Sc$_4$IrCoPt$_2$ (R-3m, #166)
functional: GGA-PBEsol
volume of the unit cell (hexagonal axes, Z = 3): 393.5 Å³

Zr$_4$RuOs$_3$Fe$_4$Sn$_4$ (P-43m, #215)
functional: r²SCAN+rVV10
volume of the unit cell (16 atoms): 253.5 Å³
volume per atom: 15.84 Å³